r2SCAN meta-GGA run on L21 AlNi2V(110) surface, 4.1 Å film finished: calculated energy gap = 0.00 eV; vs experiment: bulk AlNi2V (Heusler, Fm-3m): band gap = 0 eV (a metal, no gap)
r²SCAN+rVV10 run on Cu2BeCl4 (I-42m), at 8 GPa finished: cell volume per atom = 16.6 Å³ per atom
HSE12s run on astatine (At) (Cmce), two-dimensional crystal, 2 layers finished: surface IP = 6.16 eV
r2SCAN meta-GGA run on Pd8SbSe2 (C2/m) finished: imaginary dielectric function ε_2 (interband only) at 0.5 eV = 87, imaginary dielectric function ε_2 (interband only) at 0.75 eV = 61, imaginary dielectric function ε_2 (interband only) at 1 eV = 55, imaginary dielectric function ε_2 (interband only) at 1.25 eV = 39, imaginary dielectric function ε_2 (interband only) at 1.5 eV = 27, imaginary dielectric function ε_2 (interband only) at 2 eV = 15
r2SCAN meta-GGA run on Ga2ZnGeN4(110) surface (I-42m) finished: surface formation energy = 1.99 J/m²
HSE06 hybrid DFT run on AuCsBr6 (P-1) finished: calculated energy gap = 2.10 eV
DFT-LDA run on Sc5As4Se (Immm) (remark: doubtful: it includes the strain energy of another functional's geometry) finished: heat of formation = -1.59 eV/atom
r²SCAN+rVV10 run on a-Ge34As10Te26Se30 (remark: a learned potential made the glass) finished: harmonic specific heat at 100 K = 0.202 J/g·K, harmonic specific heat at 150 K = 0.237 J/g·K, harmonic specific heat at 200 K = 0.254 J/g·K, harmonic specific heat at 250 K = 0.262 J/g·K, harmonic specific heat at 300 K = 0.268 J/g·K, harmonic specific heat at 400 K = 0.273 J/g·K